{"compound": "GaNbMoO7", "space_group": "Cm", "method": "r2SCAN+rVV10", "net moment per formula unit [μB]": 0.00}
{"compound": "rhombohedral CoPt3Cu", "space_group": "R3m, No. 160", "method": "DFT (r2SCAN)", "remark": "the magnetic order is undecided", "magnetic moment [μB per formula unit]": 2.77}